First-principles data

crystal & space group & theory & result \\
\hline
CoPtRh2O6 & R3 & r²SCAN+U & unit-cell volume (hexagonal axes, 30 atoms) 319.5 Å³ \\
Sc3Ir2Hg3 & P-62m & LDA & unit-cell volume (8 atoms) 143.3 Å³; volume per atom 17.91 Å³ \\